Simulation summary

DFT (PBEsol) gives Ag4As3SbSe4 [Pm, No. 6] a cell volume of 309.1 Å³ and a number of atoms in the cell of 12.
r²SCAN+U gives K5Co2F12 [C2/m] a cell volume (Z = 2) of 602.3 Å³.
r²SCAN50 predicts that ordered Ba0.5Sr0.5PbO3 [I-42m, No. 121] has a cell volume of 288.0 Å³ and a number of atoms in the cell of 20.
r2SCAN meta-GGA predicts that Al2BaHfO6 [R-3, No. 148] has a cell volume (hexagonal axes) of 428.2 Å³, a number of formula units Z of 3 and a volume per atom of 14.27 Å³.
DFT-LDA predicts that ordered Ca0.5Sr0.5F [R-3m, No. 166] has a cell volume (hexagonal axes) of 244.8 Å³, a number of atoms in the cell of 12 and a volume per atom of 20.40 Å³.
r2SCAN meta-GGA predicts that Tb2Ta2C3 [C2/m] has a cell volume (Z = 2) of 219.4 Å³.
MACE-MPA-0 (machine-learned potential) predicts that CdMgO2 [P-4m2, No. 115] has a cell volume of 57.85 Å³ and a number of formula units Z of 1.
DFT (PBE) predicts that Pt2Cu2InAl [P-6m2] has a cell volume of 90.01 Å³ and a number of formula units Z of 1.
rev-vdW-DF2 predicts that CdAlSbTe [R3m] has a cell volume (hexagonal axes, 12 atoms) of 385.9 Å³ and a volume per atom of 32.16 Å³.
PET-MAD-S 1.6 (machine-learned potential) predicts that GeHfTi [P4/nmm, No. 129] has a cell volume of 106.3 Å³, a number of formula units Z of 2 and a volume per atom of 17.72 Å³.
PET-OMat-S (machine-learned potential) gives CoIn3Ni2 [Cmmm, No. 65] a cell volume of 209.8 Å³, a number of atoms in the cell of 12 and a volume per atom of 17.49 Å³.
r2SCAN meta-GGA gives Heusler Ag2InSm a cell volume of 347.2 Å³, a number of formula units Z of 4 and a volume per atom of 21.70 Å³.